ScNbO4 (space group Pnc2, orthorhombic) by HSE06 => unit cell volume 139.3 Å³, number of atoms in the cell 12, volume per atom 11.61 Å³
Mg2SSe (space group Cm) by SevenNet-0 (machine-learned potential) => conventional cell volume 600.7 Å³, number of formula units Z 6
MgHfO3 (space group R-3, rhombohedral) by SCAN+rVV10 => volume of the conventional unit cell (hexagonal axes) 335.6 Å³, number of atoms in the cell 30
Na3Fe2CoAs3 (space group Pmmn) by r2SCAN => unit-cell volume 335.3 Å³, number of formula units Z 2
ScNiPtCu (space group Pmmm, orthorhombic) by r2SCAN => cell volume 55.80 Å³, number of atoms in the cell 4
VO(AsO4) (space group P4/n, tetragonal) by r2SCAN+rVV10 => unit-cell volume (14 atoms) 160.3 Å³
Tb5Ni2Pb (space group I4/mcm, tetragonal) by r2SCAN => conventional cell volume (Z = 4) 794.2 Å³, volume per atom 24.82 Å³
TaNb2Mo3 (space group P2/m, monoclinic) by PBEsol => unit cell volume 97.81 Å³, number of formula units Z 1
Ta2ReMoP4 (space group Pmm2, orthorhombic) by PBEsol => unit cell volume (Z = 1) 117.6 Å³
NbMoS4 (space group Cm, monoclinic) by PBE+D3(BJ) => unit cell volume 212.1 Å³, number of atoms in the cell 12, volume per atom 17.67 Å³
CuIrO2 (space group Cm, monoclinic) by r2SCAN => cell volume (Z = 38) 1667 Å³, volume per atom 10.97 Å³
Sc5AlN6 (space group P2/m, monoclinic) by SevenNet-l3i5+D3(BJ) (machine-learned potential) => volume of the unit cell (12 atoms) 129.2 Å³, volume per atom 10.77 Å³